{"compound": "orthorhombic YIrAl2", "space_group": "Cmcm, #63", "method": "r²SCAN", "plasma frequency ωp [eV]": 4.10, "root mean square (RMS) electron velocity on the Fermi surface [×10⁵ m/s]": 4.49, "figure of merit ρ0λ [×10⁻¹⁶ Ω m²]": 14.0, "smallest principal plasma frequency [eV]": 3.42, "highest plasma frequency ωp in any direction [eV]": 4.66, "resistivity scaling figure of merit ρλ for the best axis [×10⁻¹⁶ Ω m²]": 11.4}
{"compound": "monoclinic LaY7O12", "space_group": "C2/c, #15", "system": "missing oxygen atom, site 8f at 0.13 0.36 0.03", "method": "HSE06", "transition level ε(−2/−1) measured from the VBM [eV]": 5.43, "transition level ε(−2/−1) measured down from the CBM [eV]": 0.14}
{"compound": "cubic Ta3In", "space_group": "Pm-3n, #223", "method": "GGA-PBEsol", "ΔHf [eV atom⁻¹]": 0.11}
{"compound": "MnSnF4", "space_group": "C2/c", "method": "r²SCAN+U", "shear modulus [GPa]": 24.2, "Young modulus [GPa]": 64.7, "Poisson's coefficient ν": 0.34, "crystallographic density Dx [g/cm³]": 4.71, "modulus of hydrostatic compression [GPa]": 64.6, "universal elastic anisotropy index": 0.22}
{"compound": "monoclinic CaAu8Al2", "space_group": "C2/m, #12", "method": "r²SCAN", "mean atoms-in-molecules (AIM) charge on Ca [e]": 1.47, "mean atoms-in-molecules (AIM) charge on Au [e]": -0.66, "mean atoms-in-molecules (AIM) charge on Al [e]": 1.89}
{"compound": "orthorhombic HfTa2N(103)", "space_group": "Immm, #71", "method": "r²SCAN+rVV10", "E_vac − EF [eV]": 3.88}
{"compound": "AgZn2AlO4", "space_group": "I-42m", "method": "HSE06", "computed minimum direct energy gap [eV]": 2.43, "computed band gap with SOC [eV]": 1.88}
{"compound": "monoclinic cobalt pyroarsenate (Co2As2O7)", "space_group": "Cm, #8", "method": "r²SCAN+U", "antiferromagnetic ordering temperature [K]": 23, "T_MFA [K]": 35, "Weiss temperature θW [K]": -35, "total magnon bandwidth W_mag [meV]": 6.1, "spin-wave velocity along the fastest direction [km s⁻¹]": 2.6, "minimum spin-wave velocity [km s⁻¹]": 1.7}